Computed values

[rVV10] triclinic C₁₆H₁₅ [P1̄]: average volume per atom = 8.6 Å³/atom
[DFT (r2SCAN)] orthorhombic Ru₂ZnSi [Cmcm]: lightness in the CIE L*a*b* color space = 68, a* value = -4, yellowness (b*) = -8, C* (CIELAB color) = 9
[r2SCAN+rVV10] tetragonal La₁₄CSb₈O₇ [P4bm], 121Sb Mössbauer spectrum: average isomer shift relative to InSb = 1.19 mm/s
[DFT (r2SCAN)] GdNi [Cmcm]: dNN(Ni–Ni) = 2.53 Å, first-neighbor distance r(Gd–Ni) = 2.87 Å
[r2SCAN+rVV10] monoclinic Ag₂HgSnTeS₃ [Cm] (remark: without LO-TO splitting): maximum zone-center phonon frequency (no LO-TO splitting) = 339 cm⁻¹
[r2SCAN and r2SCAN+rVV10] monoclinic BaAl₄Se₇ [Pc] (remark: signs depend on the cell's orientation): r33^el = -1.59 pm/V, r53^el = -0.50 pm/V, r13^el = 0.80 pm/V, r42^el = 0.90 pm/V, r51^el = 0.82 pm/V, r23^el = 0.90 pm/V
[DFT (PBEsol)] Pb4O2SBr2 [C2/m]: average volume per atom = 24.9 Å³/atom
[DFT (r2SCAN)] Nb3Zn3N [Fd-3m], neutral Zn vacancy, site 16c at 0 0 0, Zn-rich: formation energy before relaxation = 2.37 eV, change in total magnetic moment = 0.0 μB
[DFT (r2SCAN)] Ba4MgIn2 [R-3m]: real permittivity ε′ at 633 nm = 3.2, dielectric loss factor ε″ at 633 nm wavelength = 15
[r2SCAN+rVV10] monoclinic HfZrPt₂Se₄Te₄ [C2/m]: D(E) averaged from about 0.4 eV below to about 0.4 eV above EF = 0.198 states/eV per atom, VRH shear modulus G = 26.04 GPa, E_VRH = 63.00 GPa, max. Γ phonon freq. (computed cell) = 226.7 cm⁻¹, E_mix (ref. HfPtSe₂Te₂ and ZrPtSe₂Te₂, both P3̄m1) = 0.219 meV/atom, Hill-averaged Poisson ratio = 0.210
[DFT (r2SCAN)] monoclinic CaSiO₃ [P2₁/m]: pressure coefficient of the band gap dE_g/dP = 56.0 meV/GPa, calculated derivative of the band gap with respect to ln V = -5.32 eV, calculated logarithmic volume derivative of the minimum direct bandgap = -5.70 eV, bulk modulus B = 94.9 GPa [experiment: CaSiO3 (cubic perovskite, Pm-3m): bulk modulus = 236 GPa (300 K, isothermal, third-order Birch-Murnaghan fit, P-V equation of state)]
[DFT (r2SCAN)] triclinic CuS₂O₇ [P1̄]: 11 component of the elastic stiffness tensor in Voigt notation = 60.3 GPa, 12 component of the elastic stiffness tensor in Voigt notation = 23.7 GPa, 13 component of the elastic stiffness tensor in Voigt notation = 36.9 GPa, 22 component of the elastic stiffness tensor in Voigt notation = 59.6 GPa, 23 component of the elastic stiffness tensor in Voigt notation = 26.5 GPa, 33 component of the elastic stiffness tensor in Voigt notation = 81.5 GPa
[AM05] gillespite I (BaFeSi₄O₁₀): K0 = 85 GPa [experiment: bulk modulus = 62 GPa (gillespite I (tetragonal), single crystal, isothermal, static compression)]
[DFT (r2SCAN)] hexagonal UReB₃ [P6₃/mmc]: R at λ = 450 nm = 51 %, R at λ = 550 nm = 53 %, R at λ = 633 nm = 53 %, R at λ = 650 nm = 53 %
[r2SCAN + SOC] BiRuTe [P21/c] (remark: The undoped crystal's own electrons and holes change the coefficient by 10 μV/K or more up to 10¹⁹ per cm³ at 600 K and up to 10²⁰ at 900 K, and the second set's often at heavier doping and lower temperature too. Those values, of which some even have their sign reversed, hang on the gap, and on giving electrons and holes the same relaxation time. r2SCAN usually makes a gap too narrow. HSE06 gives these bands a gap of 0.76 eV): intrinsic conductivity per relaxation time σ/τ at 300 K along the least conductive axis = 0.00056 ×10¹⁸ per Ω m s, intrinsic conductivity per relaxation time σ/τ at 600 K along the least conductive axis = 0.092 ×10¹⁸ per Ω m s, intrinsic conductivity per relaxation time σ/τ at 900 K along the least conductive axis = 0.70 ×10¹⁸ per Ω m s
[r2SCAN+rVV10] K2IrBr4Cl2 [C2/m]: ΔEf = -1.22 eV/atom
[HSE06 + SOC] tetragonal Cu₂BeSnTe₄ [I4̄], holes: thermoelectric power (TEP) at 600 K with doping of 1e+18 per cubic centimetre = 501 uV/K, thermoelectric power (TEP) at 600 K with doping of 1e+19 per cubic centimetre = 330 uV/K, thermoelectric power (TEP) at 600 K with doping of 1e+20 per cubic centimetre = 160 uV/K, thermoelectric power (TEP) at 600 K with doping of 1e+21 per cubic centimetre = 59 uV/K
[DFT (r2SCAN)] chalcopyrite GaAlAs2 [I-42d]: hole polaron coupling constant α = 0.23, Frohlich parameter (electron) = 0.16
[DFT (r2SCAN)] hexagonal Gd₅Pb₃ [P6₃/mcm]: Gd root mean square displacement (1D RMSD) at 298 K = 0.101 Å, Pb root mean square displacement (1D RMSD) at 298 K = 0.095 Å
[HSE06 + SOC] orthorhombic Ga₂Te₂S [Imm2], electrons: thermoelectric power (TEP) at 600 K with doping of 1e+18 per cubic centimetre = -562 uV/K, thermoelectric power (TEP) at 600 K with doping of 1e+19 per cubic centimetre = -367 uV/K, thermoelectric power (TEP) at 600 K with doping of 1e+20 per cubic centimetre = -197 uV/K, thermoelectric power (TEP) at 600 K with doping of 1e+21 per cubic centimetre = -94 uV/K
[r2SCAN+rVV10] hexagonal cadmium sulfide (101̄0)/hexagonal InGaO₃(101̄0): work of separation = 0.75 J m-2, shortest film–substrate distance = 2.25 Å, interface dipole Δ = 0.39 eV
[r2SCAN+U] tetragonal ZnNi₂O₄ [I4₁/a]: absolute value of the nuclear quadrupole coupling constant of nickel = 19.8 MHz, highest zero-field quadrupole resonance frequency of the Ni nuclei = 9.96 MHz, oxygen electric field gradient (Vzz) = -5.66 ×10²¹ V/m², O quadrupolar asymmetry parameter ηQ = 0.30, absolute value of the nuclear quadrupole coupling constant of oxygen = 3.51 MHz, highest zero-field quadrupole resonance frequency of the O nuclei = 1.03 MHz
[r2SCAN with HSE06 band edges] monoclinic Sm(IO₃)₃ [P2₁/c], vacant oxygen site, 4e Wyckoff site, (x, y, z) = (0.23, 0.21, 0.83) (remark: further charges may be stable): unpaired electron count at charge +2 = 0.00, unpaired electron count at charge +1 = 1, unpaired electron count at charge 0 = 0.00
[r2SCAN+rVV10] tetragonal TlF [P4/nmm]: energy above the convex hull = 0.0 meV/atom, E_coh per atom = 3.51 eV/atom, ρ_calc = 9.12 g/cc, formation energy with SOC = -1.802 eV/atom [experiment: TlF (Pbcm): cohesive energy = 582 kJ/mol (heats of formation), formation enthalpy = -325 kJ/mol, or -1.68 eV/atom (298 K); TlF (orthorhombic, Pbcm): density = 8.36 g/cm³]
[r2SCAN+rVV10 with HSE06 band edges] rhodium(111)/sodium oxide (111) stack: Schottky barrier height for electrons = 2.57 eV
[DFT (r2SCAN)] Zn5SSe4 [I4/mmm]: average volume per atom = 18.3 Å³/atom
[DFT (r2SCAN)] tetragonal Rh₆IrPd [P4/mmm]: position of the reflectivity dip = 400 nm, reflectivity at the dip wavelength = 74 %
[DFT (PBEsol)] HfIr6InB [F-43m]: magnetic moment = 0.00 μB/atom
[RPBE] α-LiZnPO₄: static dielectric constant ε0 = 6.2
[DFT (r2SCAN)] hexagonal HfIrIn [P6̄2m]: ΔEf = -0.69 eV/atom
[MN12-SX] tetragonal Sr₄Sb₂O [I4mm], +2% strain along [001], no Poisson relaxation: calculated VBM–CBM gap = 1.69 eV
[DFT (r2SCAN)] orthorhombic HfTi₁₂Sn₃ [Pmmm]: ΔEf = -0.21 eV/atom